Simulation summary

At the HSE06+D3(BJ) level, a neutral H self-interstitial ($\mathrm{H_{i}}$) in BaP$_2$O$_4$H$_4$ [Ccce] (supercell size: 44 atoms) shows a computed largest gap near E$_F$ of 3.361 eV, a computed gap between the highest occupied and lowest unoccupied levels of 2.124 eV, a net spin magnetic moment per cell of 1 μB and a largest local magnetic moment (spin contribution) of 0.102 μB.
At the DFT-r2SCAN level, CaGa$_2$Al [Cmcm] shows a zz component of the Ca electric-field-gradient tensor in its principal axis system of 1.17 ×10²¹ V/m², an EFG asymmetry parameter η at the Ca site of 0.46, a magnitude of e²qQ/h at the Ca site of 1.16 MHz, a highest Ca NQR frequency of 0.242 MHz, a zz component of the Ga electric-field-gradient tensor in its principal axis system of 3.05 ×10²¹ V/m² and an EFG asymmetry parameter η at the Ga site of 0.56.
According to r²SCAN with HSE06 band edges, Si vacancy in Y2Si2O7 [P21/m] (site 2e at 0.15 0.25 0.57, in the growth that favours it most) has a defect formation enthalpy with the Fermi energy at midgap of 4.45 eV.
At the DFT-r2SCAN level, Ca$_2$Au$_6$In [P-3m1] shows a bare plasma frequency ω$_{pl}$ of 4.99 eV, a √⟨v_F²⟩ of 8.35 ×10⁵ m/s, a resistivity–mean free path product (ρλ) of 17.8 ×10⁻¹⁶ Ω m², a lowest plasma frequency ω$_p$ of 3.53 eV, a maximum plasma energy ħω_p of 5.58 eV and a resistivity scaling figure of merit ρλ for the best axis of 14.9 ×10⁻¹⁶ Ω m².